{"formula": "Pd₆LaTe₂", "sg": "#107", "xc": "r2SCAN", "unit cell volume (18 atoms) [Å³]": 366.8, "volume per atom [Å³]": 20.38}
{"formula": "Pb₃SnGe₄", "sg": "#156", "xc": "r2SCAN", "unit cell volume [Å³]": 247.8, "number of atoms in the cell": 8, "volume per atom [Å³]": 30.97}
{"formula": "RaMoAs₂O₈", "sg": "#12", "xc": "r2SCAN+U", "unit cell volume [Å³]": 375.4, "number of atoms in the cell": 24}
{"formula": "Cr3Rh5", "sg": "Cmmm", "xc": "r2SCAN", "unit cell volume [Å³]": 217.4, "number of formula units Z": 2}
{"formula": "ReVS₃Se", "sg": "#156", "xc": "rVV10", "unit cell volume (6 atoms) [Å³]": 108.9}
{"formula": "AlZr₃C", "sg": "#63", "xc": "PBEsol", "unit cell volume (Z = 4) [Å³]": 353.9}
{"formula": "Ni₂SiGe", "sg": "#26", "xc": "PBEsol", "unit cell volume [Å³]": 100.0, "number of atoms in the cell": 8}
{"formula": "SnAg₂Rb₂Se₄", "sg": "#21", "xc": "r2SCAN+rVV10", "unit cell volume [Å³]": 545.8, "number of atoms in the cell": 18, "volume per atom [Å³]": 30.32}